DFT results

Task: estimate the GGA-PBEsol result for NaDySSe (R3m).
Answer: cell volume (hexagonal axes) 281.3 Å³ and number of formula units Z 3

Task: estimate the r²SCAN result for fcc Nb.
Answer: cell volume (4 atoms) 74.72 Å³

Q: What does MACE-MPA-0 (machine-learned potential) give for TaGaO4 (I41md)?
A: The cell volume (Z = 4) is 269.5 Å³ and the volume per atom is 11.23 Å³.

Task: estimate the r²SCAN result for Ag3Cu2Mg3 (P-62m).
Answer: cell volume 133.1 Å³ and number of formula units Z 1

Task: estimate the r²SCANh result for LaAsS (Pnma).
Answer: cell volume (12 atoms) 287.9 Å³

Task: estimate the r²SCAN+U result for AlNiY3O7 (P63).
Answer: cell volume 288.7 Å³ and number of formula units Z 2

Q: What does r²SCAN give for ZrHfSi4C6 (Cm)?
A: The cell volume is 289.6 Å³ and the number of atoms in the cell is 24.

Q: What does r²SCAN+D4 give for InBrCl2 (P1)?
A: The cell volume is 228.9 Å³, the number of atoms in the cell is 8 and the volume per atom is 28.62 Å³.

Q: What does GFN1-xTB (tight binding) give for ZnAg2Cl4 (Aem2)?
A: The cell volume is 749.1 Å³ and the number of atoms in the cell is 28.

Task: estimate the r²SCAN result for HfY2Si2 (P4/mbm).
Answer: cell volume 219.2 Å³ and number of formula units Z 2

Task: estimate the PET-MAD (a learned potential that was trained on r²SCAN), at its own relaxed structure and not DFT's result for MoSi2-type Al2Os.
Answer: cell volume (6 atoms) 83.34 Å³

Task: estimate the PET-OMAD-S (machine-learned potential) result for HgAg2SI2 (Cmc21).
Answer: cell volume (24 atoms) 724.7 Å³

Task: estimate the GGA-PBEsol result for MoMnB2 (I-4m2).
Answer: cell volume 146.7 Å³, number of formula units Z 4 and volume per atom 9.169 Å³

Task: estimate the r²SCAN result for AgAuLa2Mg4 (Pm).
Answer: cell volume 598.1 Å³ and number of atoms in the cell 24

Q: What does MACE-MPA-0 (machine-learned potential) give for Pt2Co (P-62m)?
A: The cell volume (9 atoms) is 128.8 Å³.

Q: What does r²SCAN give for FeRb2F6 (I4/mmm)?
A: The cell volume (Z = 2) is 305.5 Å³.

Task: estimate the rVV10 result for C2HCl5 (Pnma).
Answer: cell volume (32 atoms) 658.3 Å³ and volume per atom 20.57 Å³

Task: estimate the r²SCAN result for Sn2Sc3N2 (R-3m).
Answer: cell volume (hexagonal axes) 344.8 Å³ and number of atoms in the cell 21

Q: What does r²SCAN+U give for MoCrSr2O6 (C2/m)?
A: The cell volume is 241.2 Å³ and the number of formula units Z is 2.

Q: What does r²SCAN give for PbK2O3 (P63/mcm)?
A: The cell volume is 388.6 Å³, the number of formula units Z is 4 and the volume per atom is 16.19 Å³.

Q: What does r²SCAN give for SnAg2Ca3 (P-3m1)?
A: The cell volume (Z = 2) is 311.8 Å³ and the volume per atom is 25.98 Å³.

Q: What does GGA-PBEsol give for MnAg2F4 (Fmmm)?
A: The cell volume is 404.7 Å³ and the number of formula units Z is 4.

Task: estimate the r²SCAN result for TlNa2BO3 (P21/m).
Answer: cell volume 189.6 Å³ and number of formula units Z 2

Q: What does GGA-PBEsol give for cubic SrF2 (Fm-3m)?
A: The cell volume is 190.8 Å³ and the number of formula units Z is 4.

Task: estimate the r²SCAN+rVV10 result for Na2CaO4 (C2/m).
Answer: cell volume (14 atoms) 173.2 Å³ and volume per atom 12.37 Å³

Task: estimate the r²SCAN result for TlLuSe2 (R-3m).
Answer: cell volume (hexagonal axes) 337.0 Å³, number of atoms in the cell 12 and volume per atom 28.09 Å³

Q: What does PET-OMAD-S (machine-learned potential) give for HfBi (P63/mmc)?
A: The cell volume is 205.3 Å³ and the number of atoms in the cell is 8.

Q: What does HSE give for Tl8PdNi3 (Pm-3m)?
A: The cell volume is 269.0 Å³ and the number of atoms in the cell is 12.

Q: What does r²SCAN give for Pd3Sb (Fm-3m)?
A: The cell volume (Z = 4) is 260.2 Å³.

Q: What does r²SCAN give for BaC2 (C2/c)?
A: The cell volume is 284.4 Å³ and the number of formula units Z is 4.

Task: estimate the LDA result for AlTa2C (P63/mmc).
Answer: cell volume 110.6 Å³ and number of atoms in the cell 8

Task: estimate the r²SCAN+rVV10 result for SnAgBr3 (R3c).
Answer: cell volume (hexagonal axes) 932.4 Å³, number of formula units Z 6 and volume per atom 31.08 Å³